Computed values

Within r²SCAN, AgGePSe (R3m) is found to have a unit-cell volume (hexagonal axes, Z = 3) of 275.1 Å³.
MgCu2In2S5 (Cm) was studied in PET-MAD-S 1.6 (machine-learned potential), where its unit-cell volume equals 430.5 Å³ and its number of atoms in the cell equals 20.
Within SCAN+rVV10, Hf$_2$ZrTiS$_4$Se$_4$ (P1) is found to have a unit-cell volume of 277.0 Å³ and a number of formula units Z of 1.
Within r²SCAN, RbBaAlH$_6$ (F-43m) is found to have a unit-cell volume of 518.0 Å³, a number of formula units Z of 4 and a volume per atom of 14.39 Å³.
Within r²SCAN, Cu$_4$Au$_3$ (R-3m) is found to have a unit-cell volume (hexagonal axes, Z = 3) of 306.8 Å³.
CrRu2 (Pnma) was studied in PET-OMat-S (machine-learned potential), where its unit-cell volume (Z = 4) equals 159.0 Å³ and its volume per atom equals 13.25 Å³.
In$_2$NAs (R3m) was studied in PBEsol, where its unit-cell volume (hexagonal axes) equals 255.3 Å³ and its number of formula units Z equals 3.
Ca$_5$ZnO$_6$ (P2/m) was studied in revPBE+D3(BJ), where its unit-cell volume equals 157.9 Å³ and its number of formula units Z equals 1.